magnesium boron nitride (P4/mmm, no. 123) | HSE06 | computed minimum direct band gap: 1.555 eV